Simulation summary

rev-vdW-DF2 gives TaW3S5Se3 in Cm a volume of the conventional unit cell of 462.2 Å³ and a number of formula units Z of 2.
MACE-MPA-0 (machine-learned potential) predicts that B20 NiSi in P213 has a volume of the conventional unit cell of 89.61 Å³ and a number of atoms in the cell of 8.
PET-OMAD-S (machine-learned potential) predicts that Bi5PbHg2 in No. 8 has a unit-cell volume (Z = 2) of 465.6 Å³.
r²SCAN+rVV10 predicts that Mo2Cs3Br9 in No. 160 has a unit-cell volume (hexagonal axes, Z = 3) of 1370 Å³.
PET-OMat-S (machine-learned potential) gives MgGePb2N4 in No. 5 a conventional cell volume (16 atoms) of 252.4 Å³.
MACE-MPA-0 (machine-learned potential) predicts that Y5BSe4 in I4/m has a unit cell volume (Z = 2) of 466.6 Å³ and a volume per atom of 23.33 Å³.
rVV10 predicts that GeGa2Te4 in R3m has a unit cell volume (hexagonal axes, Z = 3) of 598.9 Å³.
HISS+SOC gives Zn4STe3 in No. 38 a unit-cell volume of 418.3 Å³, a number of formula units Z of 2 and a volume per atom of 26.15 Å³.
rev-vdW-DF2 gives SnPb3S2Se2 in No. 65 a unit cell volume of 458.4 Å³ and a number of formula units Z of 2.
DFT-PBE gives Sc2BiAlO6 in R3 a cell volume (hexagonal axes) of 355.1 Å³, a number of atoms in the cell of 30 and a volume per atom of 11.84 Å³.
DFT-PBE gives Er2Ir5B2 in R-3m a cell volume (hexagonal axes, 54 atoms) of 811.1 Å³.
DFT-PBEsol gives Y2AlN3 in I4/mmm a volume of the unit cell (12 atoms) of 153.3 Å³.